Computed values

| crystal | symmetry | theory | result |
|---|---|---|---|
| ordered Ba0.25Sr0.75Ag | Pm, monoclinic | r2SCAN meta-GGA | mean Bader charge on barium atoms 1.10 e; mean Bader charge on strontium atoms 1.28 e; mean Bader charge on silver atoms -1.23 e |
| Rb3La3ZrSe8 | R-3m | r2SCAN+rVV10 | mean Bader charge on rubidium atoms 0.80 e; mean Bader charge on lanthanum atoms 1.85 e; mean Bader charge on zirconium atoms 2.10 e; mean Bader charge on selenium atoms -1.26 e |
| Bi2Sr3O | Cmcm, orthorhombic | r2SCAN+rVV10 | mean Bader charge on strontium atoms 1.41 e; mean Bader charge on bismuth atoms -1.36 e; mean Bader charge on oxygen atoms -1.52 e |
| ordered TlBr0.25Cl0.75 | Pmmm, orthorhombic | r2SCAN+rVV10 | mean Bader charge on thallium atoms 0.71 e; mean Bader charge on bromine atoms -0.66 e; mean Bader charge on chlorine atoms -0.73 e |
| C10H10CuN2O6P2 | P-1, triclinic | r2SCAN+rVV10 | mean Bader charge on nitrogen atoms -1.32 e; mean Bader charge on hydrogen atoms 0.22 e; mean Bader charge on copper atoms 1.21 e; mean Bader charge on carbon atoms 0.08 e; mean Bader charge on phosphorus atoms 3.69 e; mean Bader charge on oxygen atoms -1.49 e |
| Cu2Pt7Pd3 | P2/m, monoclinic | r2SCAN meta-GGA | mean Bader charge on palladium atoms 0.09 e; mean Bader charge on platinum atoms -0.15 e; mean Bader charge on copper atoms 0.38 e |
| C6H18N8O6S2 | P-1, triclinic | r2SCAN+rVV10 | mean Bader charge on carbon atoms 1.46 e; mean Bader charge on hydrogen atoms 0.53 e; mean Bader charge on oxygen atoms -1.28 e; mean Bader charge on nitrogen atoms -1.32 e; mean Bader charge on sulfur atoms -0.02 e |
| Yb2CaSbBr3 | P4/mmm, tetragonal | r2SCAN+rVV10 | mean Bader charge on calcium atoms 1.47 e; mean Bader charge on ytterbium atoms 1.46 e; mean Bader charge on antimony atoms -1.90 e; mean Bader charge on bromine atoms -0.83 e |